Computed values

Q: What does r2SCAN+rVV10 give for Na2CdUTe4 (No. 10)?
A: The energy separation to the next valence band of the same spin is 0.00 eV.

Task: estimate the r2SCAN+U result for Rb2PbCoF6 (No. 12).
Answer: energy separation to the next valence band of the same spin 0.01 eV